HSE06 with spin–orbit coupling run on monoclinic CaHfP₂O₈ [C2/m, No. 12], n-type carriers finished: Seebeck coefficient S at T = 300 K and doping concentration 1e+18 cm⁻³ = -542 uV/K, Seebeck coefficient S at T = 300 K and doping concentration 1e+19 cm⁻³ = -345 uV/K, Seebeck coefficient S at T = 300 K and doping concentration 1e+20 cm⁻³ = -163 uV/K, Seebeck coefficient S at T = 300 K and doping concentration 1e+21 cm⁻³ = -60 uV/K
HSE06 with spin–orbit coupling run on hexagonal LaBr3 [P63/m], electrons finished: Seebeck coefficient S at T = 300 K and doping concentration 1e+18 cm⁻³ = -508 uV/K, Seebeck coefficient S at T = 300 K and doping concentration 1e+19 cm⁻³ = -313 uV/K, Seebeck coefficient S at T = 300 K and doping concentration 1e+20 cm⁻³ = -139 uV/K
r2SCAN with spin–orbit coupling run on orthorhombic Cd₄TeSe₃ [Pmm2, No. 25], holes (remark: The undoped crystal's own electrons and holes change the coefficient by 10 μV/K or more up to 10¹⁸ per cm³ at 900 K, and the second set's often at heavier doping and lower temperature too. Those values hang on the gap, and on giving electrons and holes the same relaxation time. r2SCAN usually makes a gap too narrow. HSE06 gives these bands a gap of 1.16 eV) finished: Seebeck coefficient S at T = 300 K and doping concentration 1e+18 cm⁻³ = 452 uV/K, Seebeck coefficient S at T = 300 K and doping concentration 1e+19 cm⁻³ = 266 uV/K, Seebeck coefficient S at T = 300 K and doping concentration 1e+20 cm⁻³ = 121 uV/K, Seebeck coefficient S at T = 300 K and doping concentration 1e+21 cm⁻³ = 28 uV/K
r2SCAN with spin–orbit coupling run on monoclinic WBiSbO₆ [C2, No. 5], n-type carriers finished: Seebeck coefficient S at T = 300 K and doping concentration 1e+18 cm⁻³ = -538 uV/K, Seebeck coefficient S at T = 300 K and doping concentration 1e+19 cm⁻³ = -340 uV/K, Seebeck coefficient S at T = 300 K and doping concentration 1e+20 cm⁻³ = -146 uV/K, Seebeck coefficient S at T = 300 K and doping concentration 1e+21 cm⁻³ = -35 uV/K
HSE06 with spin–orbit coupling run on monoclinic Bi₃AsS₆ [P2₁/m, No. 11], n-type carriers finished: Seebeck coefficient S at T = 300 K and doping concentration 1e+18 cm⁻³ = -438 uV/K, Seebeck coefficient S at T = 300 K and doping concentration 1e+19 cm⁻³ = -245 uV/K, Seebeck coefficient S at T = 300 K and doping concentration 1e+20 cm⁻³ = -89 uV/K
r2SCAN with spin–orbit coupling run on hexagonal PtYAs [P6₃/mmc, No. 194], n-type carriers (remark: The undoped crystal's own electrons and holes change the coefficient by 10 μV/K or more up to 10²¹ per cm³ at 300 K, up to 10²¹ at 600 K and up to 10²¹ at 900 K, and the second set's often at heavier doping and lower temperature too. Those values hang on the overlap, and on giving electrons and holes the same relaxation time. r2SCAN can close a real gap) finished: Seebeck coefficient S at T = 300 K and doping concentration 1e+21 cm⁻³ = -4 uV/K
r2SCAN with spin–orbit coupling run on tetragonal In₂CuAgSe₄ [I4̄2m, No. 121], holes (remark: The undoped crystal's own electrons and holes change the coefficient by 10 μV/K or more up to 10¹⁹ per cm³ at 300 K, up to 10²⁰ at 600 K and up to 10²⁰ at 900 K, and the second set's often at heavier doping and lower temperature too. Those values, of which some even have their sign reversed, hang on the gap, and on giving electrons and holes the same relaxation time. r2SCAN usually makes a gap too narrow. HSE06 gives these bands a gap of 0.59 eV) finished: Seebeck coefficient S at T = 300 K and doping concentration 1e+18 cm⁻³ = -45 uV/K, Seebeck coefficient S at T = 300 K and doping concentration 1e+19 cm⁻³ = 198 uV/K, Seebeck coefficient S at T = 300 K and doping concentration 1e+20 cm⁻³ = 159 uV/K, Seebeck coefficient S at T = 300 K and doping concentration 1e+21 cm⁻³ = 63 uV/K
r2SCAN with spin–orbit coupling run on rhombohedral InBi₃Te₆ [R3m, No. 160], n-type carriers (remark: The undoped crystal's own electrons and holes change the coefficient by 10 μV/K or more up to 10¹⁹ per cm³ at 300 K, up to 10¹⁹ at 600 K and up to 10²⁰ at 900 K, and the second set's often at heavier doping and lower temperature too. Those values hang on the gap, and on giving electrons and holes the same relaxation time. r2SCAN usually makes a gap too narrow. HSE06 gives these bands a gap of 0.03 eV) finished: Seebeck coefficient S at T = 300 K and doping concentration 1e+18 cm⁻³ = -60 uV/K, Seebeck coefficient S at T = 300 K and doping concentration 1e+19 cm⁻³ = -97 uV/K, Seebeck coefficient S at T = 300 K and doping concentration 1e+20 cm⁻³ = -71 uV/K
HSE06 with spin–orbit coupling run on monoclinic BiCaO₃ [P2₁/c, No. 14], n-type carriers finished: Seebeck coefficient S at T = 300 K and doping concentration 1e+18 cm⁻³ = -426 uV/K, Seebeck coefficient S at T = 300 K and doping concentration 1e+19 cm⁻³ = -235 uV/K, Seebeck coefficient S at T = 300 K and doping concentration 1e+20 cm⁻³ = -94 uV/K, Seebeck coefficient S at T = 300 K and doping concentration 1e+21 cm⁻³ = -46 uV/K
HSE06 with spin–orbit coupling run on monoclinic PtGe₂Te₂Se₂ [C2/m, No. 12], n-type carriers finished: Seebeck coefficient S at T = 300 K and doping concentration 1e+18 cm⁻³ = -258 uV/K, Seebeck coefficient S at T = 300 K and doping concentration 1e+19 cm⁻³ = -137 uV/K, Seebeck coefficient S at T = 300 K and doping concentration 1e+20 cm⁻³ = -99 uV/K, Seebeck coefficient S at T = 300 K and doping concentration 1e+21 cm⁻³ = -46 uV/K
HSE06 with spin–orbit coupling run on cubic Al₄SbAs₃ [P4̄3m, No. 215], n-type carriers finished: Seebeck coefficient S at T = 300 K and doping concentration 1e+18 cm⁻³ = -294 uV/K, Seebeck coefficient S at T = 300 K and doping concentration 1e+19 cm⁻³ = -123 uV/K, Seebeck coefficient S at T = 300 K and doping concentration 1e+20 cm⁻³ = -35 uV/K
r2SCAN with spin–orbit coupling run on monoclinic TiSrO₃ [P2₁/m, No. 11], holes finished: Seebeck coefficient S at T = 300 K and doping concentration 1e+18 cm⁻³ = 705 uV/K, Seebeck coefficient S at T = 300 K and doping concentration 1e+19 cm⁻³ = 507 uV/K, Seebeck coefficient S at T = 300 K and doping concentration 1e+20 cm⁻³ = 311 uV/K, Seebeck coefficient S at T = 300 K and doping concentration 1e+21 cm⁻³ = 131 uV/K
r2SCAN with spin–orbit coupling run on RbIn3Cr2O8(OH)6 [R-3m], electrons (remark: The electrons are so heavy that they may hop rather than move in bands, which the calculation assumes) finished: Seebeck coefficient S at T = 300 K and doping concentration 1e+18 cm⁻³ = -773 uV/K, Seebeck coefficient S at T = 300 K and doping concentration 1e+19 cm⁻³ = -575 uV/K, Seebeck coefficient S at T = 300 K and doping concentration 1e+20 cm⁻³ = -376 uV/K, Seebeck coefficient S at T = 300 K and doping concentration 1e+21 cm⁻³ = -177 uV/K
r2SCAN with spin–orbit coupling run on trigonal DyH₃ [P3̄c1, No. 165], holes (remark: The undoped crystal's own electrons and holes change the coefficient by 10 μV/K or more up to 10¹⁹ per cm³ at 300 K, up to 10¹⁹ at 600 K and up to 10²⁰ at 900 K, and the second set's often at heavier doping and lower temperature too. Those values hang on the gap, and on giving electrons and holes the same relaxation time. r2SCAN can close a real gap. In the DFT code and without spin-orbit coupling, HSE06 gives these bands a gap of 0.22 eV) finished: Seebeck coefficient S at T = 300 K and doping concentration 1e+18 cm⁻³ = 18 uV/K, Seebeck coefficient S at T = 300 K and doping concentration 1e+19 cm⁻³ = 66 uV/K, Seebeck coefficient S at T = 300 K and doping concentration 1e+20 cm⁻³ = 48 uV/K